DFT results

- Hf4Ti4BiAsSb2 (Amm2): optB86b-vdW (remark: doubtful: it includes the strain energy of another functional's geometry) energy of mixing from Hf2Ti2BiSb and Hf2Ti2AsSb in the I4mm structure 26.04 meV/atom